* antiperovskite Co3MgC [Pm-3m]: r2SCAN+SOC (remark: other calculations of this phase find no net moment) magnetic moment per formula unit 1.60 μB
* TiHfN2 [R-3m]: PBEsol total magnetic moment 0.00 μB per formula unit
* MgNi2O3(O2) [Cmcm]: r2SCAN magnetic moment 0.00 μB per formula unit
* BaPb2F6 [Immm]: r2SCAN+rVV10 magnetic moment per formula unit 0.00 μB